First-principles data

## CoGe4La2Pd3 [P4mm, no. 99]
r²SCAN results
average La Bader charge: 1.58 e
average Co Bader charge: -0.42 e
average Pd Bader charge: -0.68 e
average Ge Bader charge: -0.17 e

## HfPd6Zr [P6_3/mmc, no. 194]
r²SCAN results
average Hf Bader charge: 1.84 e
average Zr Bader charge: 1.84 e
average Pd Bader charge: -0.61 e

## technetium(IV) bromide [Pbca, no. 61]
r²SCAN+rVV10 results
energy separation to the next valence band of the same spin: 0.00 eV

## AsBaO6Pd [P312, no. 149]
r²SCAN results
n(As 4p) per atom summed over filled states: 1.1
occupied As 4p band center relative to the Fermi level: -5.22 eV
n(O 2p) per atom summed over filled states: 4.9
occupied O 2p band center relative to the Fermi level: -2.66 eV

## Ir4PdB4 [P-1]
r²SCAN results
imaginary dielectric function ε2 (interband only) at 3 eV: 13
imaginary dielectric function ε2 (interband only) at 5 eV: 9.9

## Cl2PtS2 [C2/m, no. 12], +2.4% uniaxial deformation along [010]
vdW-DF3-opt2 results
frequency of the lowest Γ-point optical mode (negative values denote imaginary frequencies): 99.93 cm-1

## cubic GeTe(100) grown on trirutile MgSb2O6(100)
r²SCAN+rVV10 with HSE06 band edges results
valence-band offset (GeTe minus MgSb2O6): 3.78 eV
conduction-band offset (GeTe minus MgSb2O6): 0.79 eV

## B2Li2Rh3 [Pbam, no. 55]
r²SCAN results
imaginary dielectric function ε2 (interband only) at 3 eV: 9.9
imaginary dielectric function ε2 (interband only) at 5 eV: 8.1

## Ge4Ni3Pt [Pm, no. 6], Cu dopant on a Ni site (Cu_Ni) (site 2 of 3), doped with 8.33% copper
PBEsol results
electronic density of states near the Fermi level (within about 0.4 eV): 0.334 states/eV per atom

## Ag2Mn3O12V3 [C2/c, no. 15], (0 0 1) slab, terminated by O over O and MnVO
r²SCAN results
WF: 5.14 eV

## Cu8O7 [Cm, no. 8]
r²SCAN results
logarithmic volume derivative of the magnetic moment: 0.31
modulus of hydrostatic compression: 119 GPa

## hexagonal LaZn5(11-21)/cubic BeS(100) stack
r²SCAN+rVV10 results
shortest distance across the interface: 2.34 Å
interfacial dipole: -0.329 eV

## LiRbSe4U2 [Cmcm, no. 63]
r²SCAN+rVV10 results
closest Li–Se contact distance: 2.49 Å
closest U–Se contact distance: 2.92 Å
closest Rb–Se contact distance: 3.37 Å

## Ir12Si7Sr2 [P-3, no. 147]
r²SCAN results
N(EF) with SOC: 0.46 per eV per atom

## CaMg4Pd15 [P4/mmm, no. 123]
r²SCAN results
reflectivity at 450 nm: 57 %
reflectivity at 550 nm: 57 %
reflectivity at 633 nm: 55 %
reflectivity at 650 nm: 56 %

## LiUO2(PO4)·4H2O [P4/n, no. 85]
r²SCAN+rVV10 results
constant-volume specific heat capacity at 298 K: 0.651 J/(g K)